Calculated properties

Compound, Symmetry, Functional, Remark, Result
ThCuAs2, P4/nmm, r2SCAN meta-GGA, -, magnetic moment 0.00 μB per formula unit
CuMn2O4, P2/m, r²SCAN+rVV10, the magnetic order is undecided, total spin moment 7.0 μB/formula unit
Cr2Co4P3, P-6, r2SCAN meta-GGA, the magnetic order is undecided, net moment 2.83 μB per formula unit
SmScP2, R-3m, WC, other calculations of this phase find no net moment, total spin moment per formula unit 5.17 μB
L10 MnNi, P4/mmm, r²SCAN+rVV10, -, net moment 0.00 μB/formula unit
α-PbAlO(BO3), -, HSE06 hybrid DFT, -, net moment 0.00 μB/formula unit
TiPtCoAl, F-43m, PBEsol+SOC, not the ground state, magnetic moment 1.64 μB/formula unit
Hf2CN, R-3m, r2SCAN meta-GGA, -, net moment per formula unit 0.00 μB
MnFe5N2, C2, r2SCAN meta-GGA, -, magnetic moment 9.72 μB/formula unit
Fe2As, P4/nmm, HSE06 hybrid DFT, other calculations of this phase find no net moment, total magnetic moment 6.24 μB/formula unit
La4PtCTe2, R-3m, r2SCAN meta-GGA, -, magnetic moment per formula unit 0.00 μB
Zr2CoNiGeSb, R3m, r2SCAN meta-GGA, -, total spin moment 0.00 μB/formula unit
NaEuHfWO6, F-43m, r2SCAN meta-GGA, another spin order may be lower, net magnetic moment per formula unit 6.87 μB
MnFe4Ni3, Pmm2, HSEsol, doubtful: the cell isn't fully relaxed; another spin order may be lower, total spin moment 19.14 μB/formula unit
half-Heusler TiCoSb, -, optB86b-vdW, -, magnetic moment 0.00 μB/formula unit
AuAl, P2_13, r2SCAN meta-GGA, -, magnetic moment 0.00 μB/formula unit
Ba2Si3O8, P21/c, r2SCAN meta-GGA, -, magnetic moment 0.00 μB/formula unit
Co5IrNi3, P31m, DFT (PBEsol), another spin order may be lower, net moment per formula unit 10.01 μB
Rb2AcPuO6, Fm-3m, r2SCAN meta-GGA, -, net moment 0.00 μB/formula unit
CrAs, P6_3/mmc, r2SCAN meta-GGA, other calculations of this phase find no net moment, magnetic moment per formula unit 2.95 μB
orthorhombic BeSiN2, Pna21, r2SCAN meta-GGA, -, total magnetic moment 0.00 μB per formula unit
Ir2Co5NiGe4, Fmm2, MGGAC, another spin order may be lower, magnetic moment 6.83 μB/formula unit
ScCl3, R-3, rev-vdW-DF2, -, total magnetic moment 0.00 μB per formula unit
CsVI3, P6_3/mmc, r²SCAN+U+rVV10, -, total magnetic moment per formula unit 0.00 μB
Rb2AgPdF6, Fm-3m, r2SCAN meta-GGA, -, total magnetic moment 1.0 μB/formula unit
Na3CuO2, P42/mnm, r2SCAN meta-GGA, -, magnetic moment 0.00 μB per formula unit
Ni3AuC, R-3m, DFT (PBEsol), another spin order may be lower, magnetic moment 0.50 μB/formula unit
Sr4CoO5, P21/m, r²SCAN+U, -, total spin moment 0.00 μB/formula unit
Sc6AuBi2, P-62m, r2SCAN meta-GGA, -, net magnetic moment 5.36 μB/formula unit
BaCu2SiS4, I-42m, r2SCAN meta-GGA, -, net moment 0.00 μB/formula unit
ZrPd, Cmcm, r2SCAN meta-GGA, -, total spin moment per formula unit 0.00 μB
MgInVCl6, C2, r²SCAN+U+rVV10, -, total spin moment per formula unit 2.00 μB